MACE-MPA-0 (machine-learned potential) gives NaMg₂AlS₄ (sodium magnesium aluminum sulfide) [#121] a lowest optical phonon at the zone centre (negative if imaginary) of 111.6 cm⁻¹.
PET-MAD-S 1.6 (machine-learned potential) gives LiScAuAl intermetallic [#216] a lowest optical phonon at the zone centre (negative if imaginary) of 167.6 cm⁻¹.
PET-MAD-S 1.6 (machine-learned potential) predicts that KLa₂F₇ (potassium lanthanum fluoride) [#65] has a lowest optical phonon at the zone centre (negative if imaginary) of -70.78 cm⁻¹.
MACE-MPA-0 (machine-learned potential) predicts that TaW₅Cr intermetallic [#42] has a lowest optical phonon at the zone centre (negative if imaginary) of 53.12 cm⁻¹.
r2SCAN gives CdGe₄Te₅ [#139] a lowest optical phonon at the zone centre (negative if imaginary) of -106.2 cm⁻¹.
PET-MAD-S 1.6 (machine-learned potential) gives TiTaRe₂Mo₄ intermetallic [#166] a lowest optical phonon at the zone centre (negative if imaginary) of 102.2 cm⁻¹.
PET-OMAD-S (machine-learned potential) gives HgGa4As4S [R3m] a lowest optical phonon at the zone centre (negative if imaginary) of 24.83 cm⁻¹, a mean lattice thermal conductivity at 300 K of 5.425 W/(m K), a lattice thermal conductivity across the c axis at 300 K of 7.140 W/(m K), a lattice thermal conductivity along the c axis at 300 K of 1.994 W/(m K) and a mean lattice thermal conductivity at 300 K with a single isotope of each element of 5.480 W/(m K).
PBEsol predicts that SrCa₂SnO (strontium calcium tin oxide) [#123] has a lowest optical phonon at the zone centre (negative if imaginary) of 91.87 cm⁻¹.
rigid-ion Morse (force field) gives Li₂SnO₃ (lithium metastannate) [#65] (+2.4% uniaxial strain along [100]) a lowest optical phonon at the zone centre (negative if imaginary) of 202.1 cm⁻¹.
PBEsol gives MgCdZnWO6 [R3] a lowest optical phonon at the zone centre (negative if imaginary) of 53.91 cm⁻¹, a mean electronic relative permittivity of 5.223, a long-wavelength refractive index (mean over directions) of 2.285 and a birefringence (extraordinary less ordinary index) of -0.054.
r2SCAN gives CsAuF₆ (cesium hexafluoroaurate(V)) [#166] a lowest optical phonon at the zone centre (negative if imaginary) of -42.51 cm⁻¹, a mean electronic relative permittivity of 2.366, a long-wavelength refractive index (mean over directions) of 1.538 and a birefringence (extraordinary less ordinary index) of 0.018.
rVV10 gives AsAt₃ [#148] (at 1.5 GPa) a lowest optical phonon at the zone centre (negative if imaginary) of 34.79 cm⁻¹.
r²SCAN+D3(BJ)-ATM predicts that ordered Sn₀.₇₅Ge₀.₂₅O₂ [#115] has a lowest optical phonon at the zone centre (negative if imaginary) of 53.64 cm⁻¹, a mean electronic relative permittivity of 3.784, a long-wavelength refractive index (mean over directions) of 1.945 and a birefringence (extraordinary less ordinary index) of 0.021.
PET-MAD-S 1.6 (machine-learned potential) predicts that Ti₃Cu intermetallic [#223] has a lowest optical phonon at the zone centre (negative if imaginary) of 141.6 cm⁻¹.
HSEsol predicts that Nb₂Mo₃ intermetallic [#166] has a lowest optical phonon at the zone centre (negative if imaginary) of 210.5 cm⁻¹.
SevenNet-0 (machine-learned potential) predicts that LiAgMoO4 [I-4] has a lowest optical phonon at the zone centre (negative if imaginary) of 55.56 cm⁻¹.
SevenNet-l3i5 (machine-learned potential) gives Pt₃Au₂Cu intermetallic [#164] (-1% uniaxial strain along [1-100]) a lowest optical phonon at the zone centre (negative if imaginary) of 21.61 cm⁻¹.
MACE-MPA-0 (machine-learned potential) gives ZnLa2C2 [I4/mmm] a lowest optical phonon at the zone centre (negative if imaginary) of 93.84 cm⁻¹.
SG4 predicts that 4H-germanium [#194] has a lowest optical phonon at the zone centre (negative if imaginary) of 38.01 cm⁻¹.
PBEsol predicts that Sr2ScAgF8 [I4/mmm] has a lowest optical phonon at the zone centre (negative if imaginary) of -78.32 cm⁻¹, a mean electronic relative permittivity of 2.651, a long-wavelength refractive index (mean over directions) of 1.628 and a birefringence (extraordinary less ordinary index) of -0.026.
r2SCAN predicts that Ga₄NAs₂P [#156] has a lowest optical phonon at the zone centre (negative if imaginary) of 52.18 cm⁻¹.
HSE06 predicts that TiPtCu₂ intermetallic [#123] (on the lattice of HfPtCu2) has a lowest optical phonon at the zone centre (negative if imaginary) of 94.64 cm⁻¹.
PET-OMat-S (machine-learned potential) predicts that HfTiSi (hafnium titanium silicide) [#69] has a lowest optical phonon at the zone centre (negative if imaginary) of 112.5 cm⁻¹.
HSE12 predicts that V₂Ru₃Zn intermetallic [#123] has a lowest optical phonon at the zone centre (negative if imaginary) of 122.2 cm⁻¹.